LiLaCaS₃ in C2/m | r2SCAN+rVV10 | unit cell volume 551.8 Å³ | number of atoms in the cell 24
Rb3SeS2 in P-62m | r2SCAN+rVV10 | unit cell volume (Z = 2) 423.8 Å³
InNiY in P-62m | PET-OMat-S (machine-learned potential) | volume of the conventional unit cell (9 atoms) 182.4 Å³
Al₆Cu₂NiPt in Cm | GGA-PBEsol | volume of the unit cell (Z = 2) 293.2 Å³ | volume per atom 14.66 Å³
Co₆ZrGe₆ in P6/mmm | DFT-LDA | cell volume (13 atoms) 163.1 Å³
GeCl₃F₃Si in C2/m | HSE06+D3 | conventional cell volume 803.0 Å³ | number of atoms in the cell 32
Cd₂Mg₂S₃Se in Cm | PET-OMAD-S (machine-learned potential) | unit cell volume 391.5 Å³ | number of formula units Z 2 | volume per atom 24.47 Å³
NiFeH in P4/mmm | r2SCAN meta-GGA | unit cell volume 24.51 Å³ | number of atoms in the cell 3 | volume per atom 8.170 Å³
NiFeF₄ in Cmmm | GGA-PBEsol | unit cell volume (Z = 2) 134.5 Å³
Ge₂Se₃ in Pnma | rev-vdW-DF2 | cell volume V (Z = 4) 467.4 Å³
AuBiO₃ in Pnma | r2SCAN+rVV10 | volume of the unit cell (Z = 4) 289.2 Å³
ZnAu₃Ca₄ in Pmm2 | GGA-PBEsol | volume of the unit cell (8 atoms) 197.4 Å³
WMo2ReS8 in Pmm2 | PBE+D3(BJ) | unit cell volume (12 atoms) 206.6 Å³
ScP2S4I in P4/mmm | PET-MAD-S 1.6 (machine-learned potential) | volume of the unit cell (Z = 1) 196.3 Å³ | volume per atom 24.54 Å³
Al₃ZnIr₄ in R-3m | r2SCAN meta-GGA | conventional cell volume (hexagonal axes, Z = 3) 321.6 Å³
MgSrSe₂ in P4/mmm | DFT-LDA | unit-cell volume 99.82 Å³ | number of formula units Z 1
Zr2Au2N in R-3m | r2SCAN meta-GGA | conventional cell volume (hexagonal axes, Z = 3) 253.5 Å³
tetragonal aluminum sulfide | vdW-DF3-opt2 | unit cell volume 1485 Å³ | number of formula units Z 16
AlPt₄CoRu₂ in P4/mmm | PET-OMat-S (machine-learned potential) (remark: not the ground state) | volume of the conventional unit cell 115.0 Å³ | number of atoms in the cell 8
BaAs₃ in C2/m | PET-OMAD-S (machine-learned potential) | conventional cell volume (16 atoms) 430.0 Å³ | volume per atom 26.87 Å³
WNb₂Si₆ in C222 | optB88-vdW | unit cell volume 262.3 Å³ | number of atoms in the cell 18 | volume per atom 14.57 Å³
rhombohedral AlBiO₃ in R3c | r2SCAN meta-GGA | unit cell volume (hexagonal axes) 333.9 Å³ | number of formula units Z 6
SnCu₂Br₆ in R-3 | vdW-DF2 | unit cell volume (hexagonal axes, 27 atoms) 840.1 Å³
ScAgNiGa in P-6m2 | PET-OMat-S (machine-learned potential) | unit cell volume (8 atoms) 133.8 Å³